DFT results

Crystal, Method, Remark, Valence band offset ΔEv (positive if lower in SiGe) [eV], Conduction band offset ΔEc (positive if lower in SiGe) [eV]
"cubic aluminum phosphide (110)/cubic SiGe(110) junction, coincidence cell 2", r²SCAN+rVV10, this method missed its lab check, -1.40, -0.21